First-principles data

BeAu₃Sr in P4/nmm was studied in DFT (r2SCAN), where its electric field gradient Vzz at Sr equals 1.41 ×10²¹ V/m², its (Vxx − Vyy)/Vzz at the Sr site equals 0.00, its absolute value of eQV_zz/h at the strontium nucleus equals 10.4 MHz, its highest-frequency Sr NQR line equals 1.74 MHz, its electric field gradient Vzz at Be equals -0.29 ×10²¹ V/m² and its (Vxx − Vyy)/Vzz at the Be site equals 0.00.

Within DFT (r2SCAN), Ti₃ZrSb₄ in R3 is found to have an electric field gradient Vzz at Zr of 2.39 ×10²¹ V/m², a (Vxx − Vyy)/Vzz at the Zr site of 0.00, an absolute value of eQV_zz/h at the zirconium nucleus of 10.2 MHz, a highest-frequency Zr NQR line of 3.05 MHz, an electric field gradient Vzz at Ti of 1.50 ×10²¹ V/m² and a (Vxx − Vyy)/Vzz at the Ti site of 0.38.

Within DFT (r2SCAN), TiCrGeC in P-3m1 is found to have an electric field gradient Vzz at Ti of 0.64 ×10²¹ V/m², a (Vxx − Vyy)/Vzz at the Ti site of 0.00, an absolute value of eQV_zz/h at the titanium nucleus of 3.82 MHz, a highest-frequency Ti NQR line of 0.819 MHz, an electric field gradient Vzz at Cr of -0.02 ×10²¹ V/m² and an electric field gradient Vzz at Ge of -19.8 ×10²¹ V/m².

Ni₃CrSb₄ in P-3m1 was studied in DFT (r2SCAN), where its electric field gradient Vzz at Cr equals -2.92 ×10²¹ V/m², its (Vxx − Vyy)/Vzz at the Cr site equals 0.00, its absolute value of eQV_zz/h at the chromium nucleus equals 10.6 MHz and its highest-frequency Cr NQR line equals 5.29 MHz.

Within DFT (r2SCAN), Al₄AgPtSr₂ in Amm2 is found to have an electric field gradient Vzz at Ag of 5.91 ×10²¹ V/m².

Within r2SCAN+rVV10, Rb2Sm2PaTe6 in C2/m is found to have an electric field gradient Vzz at Rb of -2.80 ×10²¹ V/m², a (Vxx − Vyy)/Vzz at the Rb site of 0.09, an absolute value of eQV_zz/h at the rubidium nucleus of 9.05 MHz and a highest-frequency Rb NQR line of 4.53 MHz.

C₂₀H₁₄F₄I₂N₂O₄ in P-1 was studied in r2SCAN+rVV10, where its electric field gradient Vzz at N equals -8.78 ×10²¹ V/m², its (Vxx − Vyy)/Vzz at the N site equals 0.35, its absolute value of eQV_zz/h at the nitrogen nucleus equals 4.34 MHz, its highest-frequency N NQR line equals 3.64 MHz, its electric field gradient Vzz at I equals 133 ×10²¹ V/m² and its (Vxx − Vyy)/Vzz at the I site equals 0.07.

In₂Nd₂BaO₇ in P4₂/mnm was studied in DFT (r2SCAN), where its electric field gradient Vzz at Ba equals -14.5 ×10²¹ V/m², its (Vxx − Vyy)/Vzz at the Ba site equals 0.35, its absolute value of eQV_zz/h at the barium nucleus equals 82.6 MHz, its highest-frequency Ba NQR line equals 42.2 MHz, its electric field gradient Vzz at In equals 4.80 ×10²¹ V/m² and its (Vxx − Vyy)/Vzz at the In site equals 0.43.

Within DFT (r2SCAN), CoRh5S8 in F-43m is found to have an electric field gradient Vzz at Co of 0.00 ×10²¹ V/m².

Ba6RhAu2S in R3 was studied in DFT (r2SCAN), where its electric field gradient Vzz at Rh equals -0.15 ×10²¹ V/m², its (Vxx − Vyy)/Vzz at the Rh site equals 0.00, its electric field gradient Vzz at S equals -0.25 ×10²¹ V/m², its (Vxx − Vyy)/Vzz at the S site equals 0.00, its absolute value of eQV_zz/h at the sulfur nucleus equals 0.424 MHz and its highest-frequency S NQR line equals 0.212 MHz.

Within DFT (r2SCAN), Cr4SnSe8 in F-43m is found to have an electric field gradient Vzz at Cr of -1.16 ×10²¹ V/m², a (Vxx − Vyy)/Vzz at the Cr site of 0.00, an absolute value of eQV_zz/h at the chromium nucleus of 4.22 MHz, a highest-frequency Cr NQR line of 2.11 MHz and an electric field gradient Vzz at Sn of 0.00 ×10²¹ V/m².

Cu₉Ca₂Sr in R-3m was studied in DFT (r2SCAN), where its electric field gradient Vzz at Sr equals 6.96 ×10²¹ V/m², its (Vxx − Vyy)/Vzz at the Sr site equals 0.00, its absolute value of eQV_zz/h at the strontium nucleus equals 51.3 MHz and its highest-frequency Sr NQR line equals 8.55 MHz.

Within r2SCAN+U+rVV10, TlCaMnBr5 in C2/c is found to have an electric field gradient Vzz at Mn of -1.75 ×10²¹ V/m², a (Vxx − Vyy)/Vzz at the Mn site of 0.58, an absolute value of eQV_zz/h at the manganese nucleus of 14.0 MHz and a highest-frequency Mn NQR line of 3.97 MHz.

Sc2RhGe2 in P4/mbm was studied in DFT (r2SCAN), where its electric field gradient Vzz at Sc equals -1.23 ×10²¹ V/m², its (Vxx − Vyy)/Vzz at the Sc site equals 0.53, its absolute value of eQV_zz/h at the scandium nucleus equals 6.57 MHz, its highest-frequency Sc NQR line equals 1.37 MHz, its electric field gradient Vzz at Rh equals -4.37 ×10²¹ V/m² and its (Vxx − Vyy)/Vzz at the Rh site equals 0.00.

Within DFT (r2SCAN), Sn₂Pd₂Sr₃ in Pbcm is found to have an electric field gradient Vzz at Pd of 13.9 ×10²¹ V/m², a (Vxx − Vyy)/Vzz at the Pd site of 0.36, an absolute value of eQV_zz/h at the palladium nucleus of 221 MHz and a highest-frequency Pd NQR line of 64.8 MHz.

Within DFT (r2SCAN), YCo2Al2 in I4/mmm is found to have an electric field gradient Vzz at Y of 0.95 ×10²¹ V/m² and a (Vxx − Vyy)/Vzz at the Y site of 0.04.